InAg3Sr4 (Pmm2); r2SCAN; colour CIELAB (L*) 82; colour CIELAB (a*) -3; colour CIELAB (b*) 9; colour CIELAB (C*) 10
LuPtAs (P63/mmc); r2SCAN; colour CIELAB (L*) 71; colour CIELAB (a*) 6; colour CIELAB (b*) 3; colour CIELAB (C*) 7
AlPd3Y2Si4 (P-4m2); r2SCAN; colour CIELAB (L*) 75; colour CIELAB (a*) -2; colour CIELAB (b*) 2; colour CIELAB (C*) 3
La2Ag3Al4Sn (P-4m2); r2SCAN; colour CIELAB (L*) 79; colour CIELAB (a*) 2; colour CIELAB (b*) 0.00; colour CIELAB (C*) 2
Bi2Mg2La (Cmcm); r2SCAN+rVV10; colour CIELAB (L*) 79; colour CIELAB (a*) -2; colour CIELAB (b*) 1; colour CIELAB (C*) 3
ordered Ta0.5Nb1.5Ni (Fmm2); r2SCAN; colour CIELAB (L*) 81; colour CIELAB (a*) 2; colour CIELAB (b*) 4; colour CIELAB (C*) 4
PaHBr2 (P63/mmc); r2SCAN+rVV10; colour CIELAB (L*) 35; colour CIELAB (a*) 3; colour CIELAB (b*) -11; colour CIELAB (C*) 11
Al4ZnCu3Sr2 (P-4m2); r2SCAN; colour CIELAB (L*) 84; colour CIELAB (a*) 0.00; colour CIELAB (b*) 4; colour CIELAB (C*) 4